Y3AlC3 (Pmma)
functional: r²SCAN+rVV10
interband ε2 (0.5 eV): 23
interband ε2 (0.75 eV): 22
interband ε2 (1 eV): 18
interband ε2 (1.25 eV): 15
interband ε2 (1.5 eV): 13
interband ε2 (2 eV): 11

As36Se31S33 glass
functional: r²SCAN+rVV10
remark: a learned potential made the glass; this method failed its lab check; its conductivities tend to be low
Allen-Feldman thermal conductivity (100 K): 0.138 W/(m K)
Allen-Feldman thermal conductivity (150 K): 0.147 W/(m K)
Allen-Feldman thermal conductivity (200 K): 0.151 W/(m K)
Allen-Feldman thermal conductivity (250 K): 0.154 W/(m K)
Allen-Feldman thermal conductivity (400 K): 0.156 W/(m K)
Allen-Feldman thermal conductivity (500 K): 0.157 W/(m K)

RuGaO4, (001) thin film, ~8 Å slab cut parallel to {101} of the tetragonal parent structure, with Se occupying the outermost O sites
functional: HSE06
work function: 5.4 eV

La2InGe2 (P4/mbm), (100) facet, outermost layer a half layer of In, subsurface Ge
functional: r2SCAN
work function: 3.5 eV

TiTaCrIr (F-43m)
functional: r2SCAN
states at Fermi level with spin-orbit coupling: 0.22 per eV per atom
cohesive energy with spin-orbit coupling: 6.01 eV/atom

BaYCuTe2S (Cmcm)
functional: r²SCAN with spin–orbit coupling
remark: The undoped crystal's own electrons and holes change the coefficient by 10 μV/K or more up to 10¹⁹ per cm³ at 900 K, and the second set's often at heavier doping and lower temperature too. Those values hang on the gap, and on giving electrons and holes the same relaxation time. r2SCAN usually makes a gap too narrow. HSE06 gives these bands a gap of 1.06 eV
undoped conductivity over relaxation time (600 K): 0.0044 ×10¹⁸ per Ω m s
undoped conductivity over relaxation time (900 K): 0.076 ×10¹⁸ per Ω m s

K2SnSeS (P21/m)
functional: r²SCAN+rVV10
electron effective mass: 0.47 m_e

Ga15Ge37Sb6S42 glass
functional: r²SCAN+D3
remark: a learned potential made the glass
formation energy: -0.246 eV/atom

Mo2O3(PO4)2 (P21/m)
functional: r²SCAN shifted to the HSE06 gap
refractive index at long wavelengths: 1.95
electronic permittivity: 3.82
refractive index at 589 nm: 2.03
birefringence at long wavelengths: 0.109
birefringence at 589 nm: 0.099
Abbe number: 15

A15 V3Ga (Pm-3n)
functional: MACE-MPA-0 (machine-learned potential)
volume: 14 Å³/atom

BaSr2Au4 (Immm)
functional: r2SCAN
quadrupole coupling size (Sr): 8.54 MHz
highest NQR line (Sr): 1.37 MHz

ScZnAl (P-6m2)
functional: r2SCAN
states at the Fermi level per eV per atom of its element (Sc 3d): 1.28
states at the Fermi level per eV per atom of its element (Zn 3d): 0.018
states at the Fermi level per eV per atom of its element (Al 3p): 0.24

Au2SnS3 (Cmc21)
functional: r²SCAN and r²SCAN+rVV10
electronic permittivity: 6.61
ionic permittivity: 1.81
refractive index: 2.57
birefringence: 0.365
reflectance below the gap: 0.194
electronic polarisability: 23.2 Å³ per formula unit

monticellite (CaMgSiO4) (Pnma)
functional: HSEsol
formation energy: -3.2 eV/atom
measured: formation enthalpy = -2251 kJ/mol (monticellite, 298 K)

SnNS (P21/c), CB electrons
functional: HSE06 with spin–orbit coupling
Seebeck coefficient at 600 K (doping 1e+18 per cm³): -596 μV/K
Seebeck coefficient at 600 K (doping 1e+19 per cm³): -398 μV/K
Seebeck coefficient at 600 K (doping 1e+20 per cm³): -210 μV/K

amorphous Si84Al16 oxynitride with 62% N
functional: r²SCAN+rVV10
remark: a learned potential made the glass
density: 2.876 g/cm³
Young's modulus: 186.222 GPa
mean coordination of the cations: 4.021
mean bond length: 1.731 Å
formation energy: -1.736 eV/atom

Cs3PaSe4 (Cmmm)
functional: r²SCAN+rVV10
electron effective mass: 7.30 m_e

SrHfSi3O9 (P-6c2), point defect Nb_Hf
functional: DD-RSH-CAM
transition level above valence band (+1/0): 5.12 eV
transition level below conduction band (+1/0): 3.82 eV
transition level above valence band (0/-1): 6.61 eV
transition level below conduction band (0/-1): 2.33 eV

Ta4MoOSe9 (R3m)
functional: r²SCAN+rVV10
plasma frequency: 1.88 eV
rms Fermi velocity: 2.52 ×10⁵ m/s
resistivity times mean free path: 42.2 ×10⁻¹⁶ Ω m²
lowest plasma frequency: 0.07 eV
highest plasma frequency: 2.31 eV
resistivity times mean free path along best axis: 28.2 ×10⁻¹⁶ Ω m²

BaCu2SiSe3S (P1)
functional: r²SCAN+rVV10
remark: without LO-TO splitting
highest zone-center phonon: 501 cm-1

Ce2Cu2Zn (C2/m), (001) facet
functional: r2SCAN
work function: 3.9 eV

BiInS2 (P21/m)
functional: r²SCAN+rVV10
magnetic moment: 0.0 μB/atom

(Al2O3)0.312(SiO2)0.347(GeO2)0.264(La2O3)0.076 glass
functional: r²SCAN+rVV10
remark: a learned potential made the glass
density: 3.61 g/cm³

Na2MgCl4 (Pbam), (111) facet, outermost layer 2 Cl, subsurface Na, from the bulk band edges
functional: HSE06
surface ionization energy: 8.1 eV

NaCl-type BaO, (110) facet, outermost layer BaO, subsurface BaO
functional: r2SCAN
filled surface states above valence top: 0.47 eV
tensile surface stress averaged over directions: 0.9 N/m

Rb2TlVOF5 (I4mm)
functional: HSE06
sizes of the largest moments within atomic spheres (V): 0.74 μB

AgSCN (C2/c)
functional: r2SCAN
field gradient Vzz (Ag): -17.1 ×10²¹ V/m²
field gradient's asymmetry (Ag): 0.36
field gradient Vzz (C): -2.91 ×10²¹ V/m²
field gradient's asymmetry (C): 0.04
field gradient Vzz (N): -3.39 ×10²¹ V/m²
field gradient's asymmetry (N): 0.36

CaMn4Si5O15 (P-1)
functional: r²SCAN+U
mean Bader basin volume (Ca): 11.7 Å³
mean Bader basin volume (Mn): 10.5 Å³
mean Bader basin volume (Si): 2.8 Å³
mean Bader basin volume (O): 15.2 Å³

MoFeSn (F-43m)
functional: r2SCAN
electrons per atom (filled shells, Mo 4d): 5.3
band centre from the valence band top (filled shells, Mo 4d): -2.21 eV
electrons per atom (filled shells, Fe 3d): 7.0
band centre from the valence band top (filled shells, Fe 3d): -1.48 eV
electrons per atom (filled shells, Sn 5s): 1.3
band centre from the valence band top (filled shells, Sn 5s): -8.04 eV

V6Rh12Zn (R-3)
functional: r2SCAN
volume: 14 Å³/atom

CoRh2Al3 (P4/mmm)
functional: r2SCAN
log moment slope with log volume: 2.54
hydrostatic bulk modulus: 203 GPa

Sr3Al2Ge2 (Immm)
functional: r²SCAN with spin–orbit coupling
remark: The undoped crystal's own electrons and holes change the coefficient by 10 μV/K or more up to 10²¹ per cm³ at 300 K, up to 10²¹ at 600 K and up to 10²¹ at 900 K, and the second set's often at heavier doping and lower temperature too. Those values, of which some even have their sign reversed, hang on the overlap, and on giving electrons and holes the same relaxation time. r2SCAN can close a real gap. HSE06 gives these bands no gap
undoped conductivity over relaxation time (c, 300 K): 11 ×10¹⁸ per Ω m s
undoped conductivity over relaxation time (c, 600 K): 10 ×10¹⁸ per Ω m s
undoped conductivity over relaxation time (c, 900 K): 10 ×10¹⁸ per Ω m s